Calculated properties

At the HSE06 level, Ca₂ScAsO₆ in R3̄ shows a computed minimum direct band gap of 5.59 eV and a density of 4.40 g cm⁻³.

According to r2SCANh, TlBi₂O₄Br in Amm2 has a computed minimum direct band gap of 2.47 eV, a density of 8.59 g cm⁻³ and a decomposition energy ΔE_d (compound minus competing phases) of 102 meV per atom.

According to HSE06, alpha-GeTe in R3m has a computed minimum direct band gap of 1.09 eV.

According to HSE06, Li2BeH4 in Pc has a computed minimum direct band gap of 5.54 eV.